Computed values

r2SCAN with HSE06 band edges run on Cu6Hg3As4S12 (R3), Cu on As's site, site 9b at 0.17 0.12 0.99 (remark: further charges may be stable) finished: N_unpaired (q = -1) = 1, N_unpaired (q = -2) = 0.00
r2SCAN+rVV10 with HSE06 band edges run on Si2N2O(100) [Cmc21]/LaFeO3(110) [Pnma] finished: band offset VBM(film) − VBM(substrate) = -0.77 eV, band offset CBM(film) − CBM(substrate) = 2.23 eV
SevenNet-0 (machine-learned potential) run on L12 Ni3Fe (Pm-3m), -3% uniaxial strain along [110], other dimensions held finished: lowest zone-centre optic mode frequency (negative when imaginary) = 194.5 cm-1
DFT (PBEsol) run on AlNiFe2C (P4/mmm) (remark: without LO-TO splitting) finished: highest optical phonon frequency at Γ = 722 cm-1
DFT (PBEsol) run on Co4Cr (I4/m), (110) slab, 11.6 Å film (remark: doubtful) finished: surface energy σ = 3.42 J/m2
r2SCAN+U run on MnBiSbO6 (P-31c), at 600 K finished: frequency ω at which the normalized cumulative κL of 100 nm grains reaches 50% = 89 cm-1, frequency ω at which the normalized cumulative κL of 100 nm grains reaches 90% = 361 cm-1
r2SCAN+U run on sarcopside-type trinickel bis(orthophosphate), at 300 K finished: κL = 8.5 W/(m·K), lattice thermal conductivity κl in the absence of isotopic disorder = 8.5 W/(m·K), lattice contribution to the thermal conductivity with 100 nm grains = 5.3 W/(m·K), phonon thermal diffusivity = 3.3 mm²/s, ρc_v = 2.60 MJ/(m³ K), heat-capacity-weighted anharmonic linewidth (% of frequency) = 1.5
r2SCAN+U run on MnNaK2O4 (Fddd) finished: E_hull = 0.0 meV per atom, density = 2.94 g/cm3